Simulation summary

We ran LDA on zincite (zinc monoxide) (-1% biaxial strain in the (10-10) plane) and found that its lowest optical phonon at the zone centre (negative if imaginary) is 84.47 cm⁻¹.
When B2Be2EuO6 [Fddd] is calculated with r²SCAN, the theoretical band gap is 1.52 eV.
We ran HSE on the Hf–Si complex (Hf_{La}–Si_{La}) in hexagonal lanthanum sesquioxide (remark: the host may rearrange around Hf_La–Si_La(+4)) and found that its net spin moment (charge +4) is 2 μB.
When holes in zinc-blende ZnS [F-43m] is calculated with r2SCAN + SOC, the Seebeck coefficient at 600 K (doping 1e+18 per cm³) is 686 μV/K, the Seebeck coefficient at 600 K (doping 1e+19 per cm³) is 488 μV/K, the Seebeck coefficient at 600 K (doping 1e+20 per cm³) is 293 μV/K and the Seebeck coefficient at 600 K (doping 1e+21 per cm³) is 120 μV/K.
When GeSe3Ti [P-1] is calculated with r2SCAN+rVV10, the nearest neighbours (Ge–Ge) is 2.36 Å, the nearest neighbours (Ge–Se) is 2.36 Å and the nearest neighbours (Ti–Se) is 2.59 Å.
When K2CuCr2O8·2H2O [P-1] is calculated with r2SCAN shifted to the HSE06 gap, the refractive index at long wavelengths is 1.84, the electronic permittivity is 3.39, the refractive index at 589 nm is 1.89, the birefringence at long wavelengths is 0.050, the birefringence at 589 nm is 0.062 and the Abbe number is 26.
When CSc2SiY [P4/mmm] is calculated with r²SCAN, the volume is 18.9 Å³ per atom.
We ran r2SCAN+rVV10 on the (001) surface of MgCl6 [C2/m] and found that its surface energy is 0.11 J/m².
When Pd2CuGa [I4/mmm] is calculated with r²SCAN, the formation energy is -0.49 eV per atom.
When the (100) surface of Hf2Zn2Ga [Cmmm] (10.5 Å film) is calculated with r²SCAN, the mean distance to the nearest neighbour is 2.665 Å, the distance between the film's outermost nuclei is 8.803 Å and the shortest distance between two atoms is 2.481 Å.
When Ag6BiSn [Pmm2] is calculated with r²SCAN, the electrons per atom (filled shells, Ag 4d) is 9.9, the band centre from the Fermi level (filled shells, Ag 4d) is -5.03 eV, the electrons per atom (filled shells, Sn 5s) is 1.7, the band centre from the Fermi level (filled shells, Sn 5s) is -7.51 eV, the electrons per atom (filled shells, Sn 5p) is 3.2 and the band centre from the Fermi level (filled shells, Sn 5p) is -3.24 eV.
When molybdenum(111)/1L WSi2N4 is calculated with r2SCAN+rVV10, the unrelaxed work of separation is 0.470 J/m², the spacing is 2.82 Å, the work function of the contact is 4.10 eV and the change of vacuum level on adding the sheet is -0.995 eV.
When Na4PmS8Tb3 [R-3m] is calculated with r²SCAN, the formation energy is -2.13 eV per atom.
We ran HSE on the P–vacancy complex (P_{Si}–Va_{Si}) in beta-trisilicon tetranitride (remark: the host may rearrange around P_Si–v_Si(-2); P_Si–v_Si can rearrange into a lower defect; v_Si can rearrange into a lower defect) and found that its binding energy (positive if they attract) (P_Si(+1) + v_Si(-3) → P_Si–v_Si(-2)) is 2.30 eV.
When CuInF6 [C2/m] is calculated with r2SCAN+rVV10, the field gradient Vzz (Cu) is -0.85 ×10²¹ V/m², the field gradient's asymmetry (Cu) is 0.39, the quadrupole coupling size (Cu) is 4.50 MHz, the highest NQR line (Cu) is 2.31 MHz, the field gradient Vzz (In) is 8.97 ×10²¹ V/m² and the field gradient's asymmetry (In) is 0.84.
We ran r²SCAN on tetragonal Ge3Nb5 (at 300 K) and found that its median free path (heat carriers) is 29 nm, its median speed (heat carriers) is 2.9 km/s and its median lifetime (heat carriers) is 12 ps.